First-principles data

According to r2SCAN+rVV10, CsHBr2 (space group No. 62) has a M_tot per f.u. of 0.00 Bohr magnetons.

At the PBE level, Y2HgO4 (space group No. 227) shows a total spin moment per formula unit of 0.00 μB.